With r2SCAN with spin–orbit coupling, we obtain for RhSnS (P21/c) (remark: The undoped crystal's own electrons and holes change the coefficient by 10 μV/K or more up to 10¹⁸ per cm³ at 300 K, up to 10¹⁹ at 600 K and up to 10²⁰ at 900 K, and the second set's often at heavier doping and lower temperature too. Those values hang on the gap, and on giving electrons and holes the same relaxation time. r2SCAN usually makes a gap too narrow. HSE06 gives these bands a gap of 0.53 eV) an undoped electrical conductivity over relaxation time along the best-conducting direction at 300 K of 0.036 ×10¹⁸ per Ω m s, an undoped electrical conductivity over relaxation time along the best-conducting direction at 600 K of 1.2 ×10¹⁸ per Ω m s, an undoped electrical conductivity over relaxation time along the best-conducting direction at 900 K of 4.9 ×10¹⁸ per Ω m s, a second-highest principal conductivity over scattering time at 300 K without doping of 0.033 ×10¹⁸ per Ω m s, a second-highest principal conductivity over scattering time at 600 K without doping of 1.1 ×10¹⁸ per Ω m s and a second-highest principal conductivity over scattering time at 900 K without doping of 4.1 ×10¹⁸ per Ω m s.

Calculations on Ag₂MnPdCl₆ (R3) with r2SCAN+U yield a heat of formation of -0.90 eV atom⁻¹.

Calculations on CaAl₉ZrO₁₅(BO₃) (P6₃/m) with r2SCAN yield a slope of Eg versus pressure of 19.5 meV/GPa, a calculated bandgap volume deformation potential αV of -4.26 eV and a bulk modulus B of 218 GPa.

Calculations on Ni₄InSi (Pmc2₁) with r2SCAN yield a PDOS(EF) of nickel 3d orbitals per eV per atom of Ni of 0.35, a PDOS(EF) of indium 5s orbitals per eV per atom of In of 0.019, a PDOS(EF) of indium 5p orbitals per eV per atom of In of 0.20 and a PDOS(EF) of silicon 3p orbitals per eV per atom of Si of 0.17.

With r2SCAN+rVV10, we obtain for I4/mcm CuAl2(101) on R-3c Ni3C(01-12) an ideal work of separation of 4.41 J m-2, a minimum atom–atom distance between film and substrate of 2.33 angstrom and a contact potential of 0.09 eV.

Calculations on CuPdGaO₄ (Imma) with r2SCAN+U yield a heat of formation of -1.19 eV atom⁻¹.

Calculations on the UPS(001) surface (P4/nmm) (top layer S, then U) with r2SCAN yield an E_surf of 0.45 J m-2.

Calculations on Y₃ZnIn₂ (P3̄m1) with r2SCAN yield a bulk modulus K of 64 GPa.

With r2SCAN, we obtain for Ca₄PdAg₃ (Pmm2) a volume of 25.9 A^3/atom.

With r2SCAN, we obtain for Ba₂AuO₄ (I4/mmm) a heat of formation of -1.82 eV atom⁻¹.

Calculations on a C-on-O substitution (2-fold site) in copper metasilicate (CuSiO₃) (Pmma) (site fraction 1/24) with rVV10 (remark: not the ground state) yield a net spin magnetic moment per cell of 7.918 Bohr magnetons and a largest on-site spin moment of 0.657 Bohr magnetons.

Calculations on Ti₂ZrRuN₄ (P6̄m2) (under 6 GPa pressure) with WC yield a density of states within about 0.2 eV of the Fermi energy of 0.658 states/eV per atom.

With r2SCAN+rVV10, we obtain for TiNbNi₂Zn₂ (P3̄m1) a volume of 13.2 A^3/atom.

With r2SCAN+rVV10, we obtain for RbSn₂BrCl₄ (I4/mcm) an absolute value of eQV_zz/h at the chlorine nucleus of 18.0 MHz and a position of the highest-frequency peak in the chlorine NQR spectrum of 8.98 MHz.

Calculations on Cs₃In₂PuBr₉ (C2/m) with r2SCAN+rVV10 yield a Fermi-level density of states g(EF) in the presence of SOC of 0.21 per eV per atom.

Calculations on Cs₂KMo₃F₁₂ (R3̄m) with r2SCAN+U yield a magnetic moment per atom of 0.17 μB per atom.